DFT results

HSE06 hybrid DFT gives O vacancy in SrSc2O4 (Pnma) (site 4c at 0.07 0.25 0.57) (remark: further charges may be stable) an ε(1+/2+) − Ev of 3.11 eV, an Ec − ε(1+/2+) of 2.04 eV, an ε(0/1+) − Ev of 4.11 eV and an Ec − ε(0/1+) of 1.05 eV.
r2SCAN+D4 predicts that Bi2Pt2AuTe4 (P-3m1) has a net magnetization of 0.0 Bohr magnetons per atom.
r2SCAN meta-GGA predicts that MgSc2SnN4 (I4/mmm) has a mass density of 5.31 g cm⁻³, an energy above the lowest-energy combination of other phases of 89 meV/atom and a cohesive energy of 5.27 eV per atom.
r2SCAN meta-GGA predicts that Al3LaO7Sr (Cmm2) has a B0 of 119 GPa.
HSE06 hybrid DFT gives a scandium-site vacancy in KO2Sc (R-3m) an ε(3−/2−) − Ev of 1.75 eV and an Ec − ε(3−/2−) of 3.61 eV.
HSE06 hybrid DFT predicts that a gallium–sulfur defect pair (Ga_Al–S_N) in 2H-AlN has a total magnetic moment in charge state +1 of 0 μ_B, a total magnetic moment in charge state 0 of 1 μ_B and a total magnetic moment in charge state -1 of 0 μ_B.
RPA@r2SCAN predicts that HfFeIrGa (F-43m) has a heat of formation of -0.6 eV per atom.
r2SCAN meta-GGA gives FeHfRuSn (F-43m) a second-order elastic constant C11 of 314 GPa, a second-order elastic constant C12 of 107 GPa and a second-order elastic constant C44 of 112 GPa.